Calculations on the Se_{Si}–Va_{Si} center in silicon-I with HSE06 (remark: the host may rearrange around v_Si(-2)) yield a pair binding energy for EF at the CBM (energy released on pairing) of 2.34 eV.

With HSE06, we obtain for the P_{Si}–Oᵢ center in 4H-silicon carbide a pair binding energy for P_{Si}⁺ + Oᵢ⁰ → (P_{Si}-Oᵢ)⁺ (energy released on pairing) of 0.26 eV and a pair binding energy for P_{Si}⁺ + Oᵢ²⁻ → (P_{Si}-Oᵢ)⁻ (energy released on pairing) of 0.71 eV.